Calculated properties

r2SCAN, harmonic, at constant volume gives Y2TiO5 [Pnma] a harmonic heat capacity at 298 K by r2SCAN of 154.4 J/(mol K).
r2SCAN, harmonic, at constant volume gives MgAl2O4 [I-42m] a harmonic heat capacity at 298 K by r2SCAN of 113.4 J/(mol K). In experiments on MgAl2O4 (spinel, Fd-3m), the heat capacity is 113 J/(mol K).
r2SCAN+rVV10, harmonic, at constant volume predicts that AgI [F-43m] (element: Ag) has a harmonic heat capacity at 298 K by r2SCAN of 49.2 J/(mol K). In the lab, AgI (F-43m) shows a heat capacity of 54.4 J/(mol K) (zincblende, 300 K).
r2SCAN, harmonic, at constant volume gives ThMn7Pt24 [Pm-3m] a harmonic heat capacity at 298 K by r2SCAN of 768 J/(mol K).
r2SCAN, harmonic, at constant volume predicts that LaGeSbO6 [P312] has a harmonic heat capacity at 298 K by r2SCAN of 166.5 J/(mol K).
r2SCAN, harmonic, at constant volume gives Tl2Cr3Te6 [C2/m] a harmonic heat capacity at 298 K by r2SCAN of 266 J/(mol K).
r2SCAN+rVV10, harmonic, at constant volume predicts that CdAlSbTe [R3m] has a harmonic heat capacity at 298 K by r2SCAN of 94.0 J/(mol K).
r2SCAN+rVV10, harmonic, at constant volume gives monoclinic Ba3Zn2Sb4 [C2/m, monoclinic] a harmonic heat capacity at 298 K by r2SCAN of 219.6 J/(mol K).
r2SCAN+rVV10, harmonic, at constant volume gives tetragonal Mg2Ag3 [I4/mmm, tetragonal] a harmonic heat capacity at 298 K by r2SCAN of 118.5 J/(mol K).
r2SCAN, harmonic, at constant volume predicts that tetragonal ZrCuSiAs [P4/nmm, tetragonal] has a harmonic heat capacity at 298 K by r2SCAN of 92.0 J/(mol K).
r2SCAN, harmonic, at constant volume gives rhombohedral Hf2Ta2C3 [R-3m, rhombohedral] a harmonic heat capacity at 298 K by r2SCAN of 133.7 J/(mol K).
r2SCAN, harmonic, at constant volume predicts that tetragonal Ag2CdO4 [I41/amd, tetragonal] has a harmonic heat capacity at 298 K by r2SCAN of 140.0 J/(mol K).
r2SCAN+rVV10, harmonic, at constant volume gives CdTh5Se4 [I4/m] a harmonic heat capacity at 298 K by r2SCAN of 242 J/(mol K).
r2SCAN, harmonic, at constant volume predicts that W2O5 [Cmmm] has a harmonic heat capacity at 298 K by r2SCAN of 128.1 J/(mol K).
r2SCAN, harmonic, at constant volume gives hexagonal Ti5Sn3O [P63/mcm, hexagonal] a harmonic heat capacity at 298 K by r2SCAN of 205.2 J/(mol K).
r2SCAN, harmonic, at constant volume gives Sc4Al2O [I4/mmm] a harmonic heat capacity at 298 K by r2SCAN of 154.0 J/(mol K).